Calculated properties

crystal; space group; system; functional; result
TiW3P4; Pm; (101) surface; r2SCAN meta-GGA; surface energy σ 1.63 J/m2
CoNiPt6; #123; -; r2SCAN meta-GGA; "average Bader volume of Co 9.6 Å^3; average Bader volume of Ni 9.9 Å^3; average Bader volume of Pt 15.9 Å^3"